Computed values

Task: estimate the LDA result for galena (PbS).
Answer: unit-cell volume 195.7 Å³, number of formula units Z 4 and volume per atom 24.46 Å³

Task: estimate the PBEsol result for ZrOSe (I-4m2).
Answer: unit-cell volume 237.8 Å³, number of atoms in the cell 12 and volume per atom 19.82 Å³

Task: estimate the GFN1-xTB (tight binding) result for cubic GaAl$_3$P$_4$ (P$\bar{4}$3m).
Answer: unit-cell volume 173.5 Å³ and number of formula units Z 1

Q: What does PBE+U give for rhombohedral BaB$_2$MnO$_6$ (R$\bar{3}$c)?
A: The unit-cell volume (hexagonal axes) is 730.2 Å³ and the number of formula units Z is 6.

Q: What does r²SCAN give for C40 NbSi$_2$?
A: The unit-cell volume is 131.0 Å³ and the number of atoms in the cell is 9.

Q: What does rev-vdW-DF2 give for monoclinic BiTlSe$_2$ (C2/m)?
A: The unit-cell volume (8 atoms) is 244.1 Å³.

Q: What does r²SCAN give for trigonal Zn$_4$Hg$_2$SeTe$_5$ (P3m1)?
A: The unit-cell volume is 357.2 Å³, the number of atoms in the cell is 12 and the volume per atom is 29.77 Å³.

Task: estimate the r²SCAN result for monoclinic MoW$_2$Ge$_2$Si$_4$ (C2/m).
Answer: unit-cell volume (Z = 2) 251.3 Å³ and volume per atom 13.96 Å³

Task: estimate the PBE result for Li2P2Te3S3 (Cm).
Answer: unit-cell volume 587.1 Å³ and number of formula units Z 2

Q: What does optB88-vdW give for monoclinic Sn$_4$SSe$_2$Te (Pm)?
A: The unit-cell volume is 245.6 Å³ and the number of formula units Z is 1.

Task: estimate the BLYP result for tetragonal Pt$_2$B (P4/mmm).
Answer: unit-cell volume (3 atoms) 41.62 Å³

Task: estimate the r2SCAN+rVV10 result for C16H10HgN4S4 (C2).
Answer: unit-cell volume (Z = 2) 849.1 Å³

Task: estimate the r²SCAN result for trigonal ZnCd$_2$Te$_3$ (P3m1).
Answer: unit-cell volume (6 atoms) 197.8 Å³ and volume per atom 32.97 Å³

Task: estimate the PET-OMat-S (machine-learned potential) result for orthorhombic Fe$_2$VTaP$_2$ (Pmn2$_1$).
Answer: unit-cell volume (12 atoms) 145.4 Å³

Q: What does PBEsol give for rhombohedral Zn$_3$Mg$_2$Se$_2$Te$_3$ (R3m)?
A: The unit-cell volume (hexagonal axes) is 842.6 Å³, the number of atoms in the cell is 30 and the volume per atom is 28.09 Å³.

Q: What does r²SCAN give for orthorhombic CdLa (Cmcm)?
A: The unit-cell volume (8 atoms) is 241.9 Å³.